Calculated properties

We ran r2SCAN shifted to the HSE06 gap on Cu2HgO4 (I4_1/amd) and found that its calculated energy difference ΔE (absorption onset minus band gap) is 0.46 eV, its direct optical absorption onset E_onset at 10 μm⁻¹ is 2.63 eV, its direct absorption coefficient at 589 nm is 0.00 per μm and its ideal solar conversion efficiency of a 0.5 micron thick PV cell without phonon-assisted absorption is 8.9 %.

When the point defect Sr_Si in 3C-SiC (F-43m) is calculated with hybrid DFT (HSE06), the zero-phonon transition energy for electron capture by the q = +1 defect is 1.23 eV, the lattice relaxation energy for electron capture by the +1 charge state is 0.38 eV, the ⟨ħω⟩ (e⁻ capture, initial q = +1) is 54 meV, the classical electron capture barrier for charge state +1 is 0.47 eV, the emission peak energy for radiative electron capture in charge state +1 is 0.85 eV and the PL band width W(300 K) for electron capture by the +1 state is 0.38 eV.